Simulation summary

ZnAg2Zr2F14 (C2/m)
functional: DFT-PBEsol
conventional cell volume: 546.5 Å³
number of formula units Z: 2